Computed values

r2SCAN gives intermetallic Mg4PdCu [#97] a unit cell volume of 219.4 Å³, a number of formula units Z of 2 and a volume per atom of 18.28 Å³. PBE predicts that the scandium titanium iron silicide ScTi2Fe2Si3 [#63] has a unit cell volume of 461.8 Å³ and a number of atoms in the cell of 32. HISS predicts that the cesium rubidium potassium arsenide CsRb3K2As2 [#156] has a unit cell volume of 333.4 Å³ and a number of formula units Z of 1. HSE06 gives the lead thorium zirconium oxide Pb2ThZrO6 [#51] a unit cell volume of 327.2 Å³, a number of formula units Z of 2 and a volume per atom of 16.36 Å³. HISS predicts that intermetallic AuZn4 [#139] (remark: doubtful: this method may have relaxed the cell to another structure than the given one) has a unit cell volume (Z = 2) of 153.1 Å³ and a volume per atom of 15.31 Å³. r2SCAN+rVV10 gives CdZn2PBr3 [Pm] a unit cell volume (7 atoms) of 188.9 Å³. PBEsol gives the rubidium lanthanum indium bromide RbLaIn2Br6 [#146] a unit cell volume (hexagonal axes) of 1193 Å³ and a number of formula units Z of 3. PBE gives manganese [#225] a unit cell volume of 42.70 Å³ and a number of atoms in the cell of 4. r2SCAN+rVV10 predicts that the cesium cerium actinium telluride Cs3CeAc2Te6 [#12] has a unit cell volume (Z = 2) of 1066 Å³. r2SCAN+rVV10 gives intermetallic LiTaCoAl [#216] a unit cell volume (16 atoms) of 204.1 Å³. r2SCAN predicts that the yttrium copper sulfide YCuS2 [#62] has a unit cell volume of 331.5 Å³ and a number of atoms in the cell of 16. HSE06 gives the mercury zinc telluride Hg2ZnTe3 [#9] a unit cell volume (24 atoms) of 793.1 Å³.